Calculated properties

According to r²SCAN+rVV10, CaY2SnO6 in R3 (+4.5% biaxial strain in the (10-10) plane) has a calculated smallest valence-to-conduction band gap at the same k-point of 3.996 eV.
At the r²SCANh level, Cu2TiSe2Te in Imm2 ((001)-plane biaxial strain: -3%) shows a calculated smallest valence-to-conduction band gap at the same k-point of 1.178 eV.
According to PBEsol0, half-Heusler VFeSb (uniaxial strain ∥ [001]: +0.5%) has a calculated smallest valence-to-conduction band gap at the same k-point of 2.777 eV.
According to hybrid DFT (HSE06), SrWO4 in P2/c has a calculated smallest valence-to-conduction band gap at the same k-point of 5.000 eV.